Computed values

r²SCAN+rVV10 gives C13H18BrNO2S (space group P-1) a principal EFG component Vzz at the N site of -9.94 ×10²¹ V/m², an electric field gradient asymmetry η at the nitrogen nucleus of 0.32, a N quadrupolar coupling constant CQ (absolute value) of 4.91 MHz, a highest zero-field quadrupole resonance frequency of the N nuclei of 4.08 MHz, a principal EFG component Vzz at the S site of 3.19 ×10²¹ V/m² and an electric field gradient asymmetry η at the sulfur nucleus of 0.23.
DFT (r2SCAN) predicts that tetragonal MgNi₂Zn₂ (space group P4/mbm) has a principal EFG component Vzz at the Mg site of 1.48 ×10²¹ V/m², an electric field gradient asymmetry η at the magnesium nucleus of 0.00, a Mg quadrupolar coupling constant CQ (absolute value) of 7.10 MHz, a highest zero-field quadrupole resonance frequency of the Mg nuclei of 2.13 MHz, a principal EFG component Vzz at the Ni site of -1.39 ×10²¹ V/m² and an electric field gradient asymmetry η at the nickel nucleus of 0.23.
DFT (r2SCAN) gives hexagonal Ca₂TaIr₃ (space group P6₃/mmc) a principal EFG component Vzz at the Ca site of 2.42 ×10²¹ V/m², an electric field gradient asymmetry η at the calcium nucleus of 0.00, a Ca quadrupolar coupling constant CQ (absolute value) of 2.39 MHz, a highest zero-field quadrupole resonance frequency of the Ca nuclei of 0.512 MHz, a principal EFG component Vzz at the Ta site of -34.4 ×10²¹ V/m² and an electric field gradient asymmetry η at the tantalum nucleus of 0.00.
DFT (r2SCAN) predicts that orthorhombic NiCuAu (space group Cmcm) has a principal EFG component Vzz at the Ni site of -2.41 ×10²¹ V/m², an electric field gradient asymmetry η at the nickel nucleus of 0.23, a Ni quadrupolar coupling constant CQ (absolute value) of 9.45 MHz, a highest zero-field quadrupole resonance frequency of the Ni nuclei of 4.77 MHz, a principal EFG component Vzz at the Cu site of 1.00 ×10²¹ V/m² and an electric field gradient asymmetry η at the copper nucleus of 0.53.
DFT (r2SCAN) gives Y4Rh3In (space group P4/mmm) a principal EFG component Vzz at the Y site of 0.88 ×10²¹ V/m², an electric field gradient asymmetry η at the yttrium nucleus of 0.49, a principal EFG component Vzz at the In site of -2.00 ×10²¹ V/m², an electric field gradient asymmetry η at the indium nucleus of 0.00, an In quadrupolar coupling constant CQ (absolute value) of 37.3 MHz and a highest zero-field quadrupole resonance frequency of the In nuclei of 6.22 MHz.
DFT (r2SCAN) gives tetragonal Mg₃Rh₂Pt (space group P4/mmm) a principal EFG component Vzz at the Rh site of 0.63 ×10²¹ V/m² and an electric field gradient asymmetry η at the rhodium nucleus of 0.00.
r²SCAN+rVV10 gives NaTl4I5 (space group Immm) a principal EFG component Vzz at the Na site of 0.41 ×10²¹ V/m², an electric field gradient asymmetry η at the sodium nucleus of 0.47, a Na quadrupolar coupling constant CQ (absolute value) of 1.04 MHz and a highest zero-field quadrupole resonance frequency of the Na nuclei of 0.538 MHz.
r²SCAN+U gives h-YFeO₃ (space group P6₃cm) a principal EFG component Vzz at the Fe site of -11.6 ×10²¹ V/m² and an electric field gradient asymmetry η at the iron nucleus of 0.18.
r²SCAN+rVV10 predicts that MgHgSe2 (space group P-4m2) has a principal EFG component Vzz at the Mg site of 0.42 ×10²¹ V/m², an electric field gradient asymmetry η at the magnesium nucleus of 0.00, a Mg quadrupolar coupling constant CQ (absolute value) of 2.01 MHz, a highest zero-field quadrupole resonance frequency of the Mg nuclei of 0.604 MHz, a principal EFG component Vzz at the Se site of -12.4 ×10²¹ V/m² and an electric field gradient asymmetry η at the selenium nucleus of 0.92.
DFT (r2SCAN) predicts that orthorhombic Sc₃RhGaAl₂Si₂ (space group Amm2) has a principal EFG component Vzz at the Rh site of 2.69 ×10²¹ V/m², an electric field gradient asymmetry η at the rhodium nucleus of 0.99, a principal EFG component Vzz at the Ga site of -6.82 ×10²¹ V/m², an electric field gradient asymmetry η at the gallium nucleus of 0.51, a Ga quadrupolar coupling constant CQ (absolute value) of 28.2 MHz and a highest zero-field quadrupole resonance frequency of the Ga nuclei of 14.7 MHz.
DFT (r2SCAN) predicts that LaRuIrSi2 (space group I-4m2) has a principal EFG component Vzz at the La site of -12.4 ×10²¹ V/m², an electric field gradient asymmetry η at the lanthanum nucleus of 0.00, a La quadrupolar coupling constant CQ (absolute value) of 62.0 MHz, a highest zero-field quadrupole resonance frequency of the La nuclei of 13.3 MHz and an electric field gradient asymmetry η at the ruthenium nucleus of 0.00.
DFT (r2SCAN) predicts that tetragonal KNa₄CuO₂Se (space group P4/mmm) has a principal EFG component Vzz at the K site of -2.32 ×10²¹ V/m², an electric field gradient asymmetry η at the potassium nucleus of 0.00, a K quadrupolar coupling constant CQ (absolute value) of 3.39 MHz, a highest zero-field quadrupole resonance frequency of the K nuclei of 1.69 MHz, a principal EFG component Vzz at the Na site of -2.77 ×10²¹ V/m² and an electric field gradient asymmetry η at the sodium nucleus of 0.11.